Simulation summary

r2SCAN meta-GGA run on Nb3PSe3 (P6_3/m, No. 176) (remark: metallic, and in good metals electrons carry most of the heat) finished: bulk over shear modulus = 1.52, longitudinal sound speed = 5.09 km/s, transverse sound speed = 3.01 km/s, mean sound speed = 3.34 km/s, Debye temperature = 359 K, minimum lattice thermal conductivity = 0.81 W/(m K)